Simulation summary

1. rorisite (CaClF): r²SCAN+rVV10 min. optical phonon freq. 153 cm⁻¹, negative-permittivity bandwidth in the 30–330 cm⁻¹ range 12 cm⁻¹
2. KCoO2 in I-42d, #122, transition: Néel: r²SCAN+U fit to orders MFA antiferromagnetic transition temperature T_N by energy-mapping analysis 1131 K, Curie-Weiss temperature from energy mapping -1366 K, magnon bandwidth from energy mapping 146 meV, magnon velocity v_m by energy-mapping analysis 47.5 km s⁻¹
3. NbOBr2F in Imm2, #44, gap: HSE06, wavelength: 589, thickness: 500: r²SCAN with independent particles and HSE06's gap, where absorption reaches 1 per μm absorption onset (α = 1 μm⁻¹) 2.76 eV
4. Rb3TlCl4 in Im-3m: r²SCAN+rVV10 theoretical density 4.35 g/cc, energy above the convex hull of competing phases 1 meV/atom, cohesive energy E_c 3.28 eV/atom
5. delafossite LuAgO2 in R-3m, #166: r²SCAN+rVV10 theoretical density 8.48 g/cc, energy above the convex hull of competing phases 10 meV/atom, cohesive energy E_c 5.86 eV/atom
6. CdAsS3 in C2/m: r²SCAN+rVV10 theoretical density 4.09 g/cc, energy above the convex hull of competing phases 63 meV/atom, cohesive energy E_c 3.05 eV/atom
7. Sr2FeInO5 in Ima2, #46: r²SCAN+U theoretical density 5.53 g/cc, energy above the convex hull of competing phases 53 meV/atom
8. 9-µm-thick wurtzite BP drift layer doped at 2×10¹⁵ cm⁻³: PBE bands corrected to HSE06 with PBE electron-phonon scattering, in an energy-diffusion equation electric field for an electron ionisation coefficient of 10⁴ cm⁻¹ 1.14 MV/cm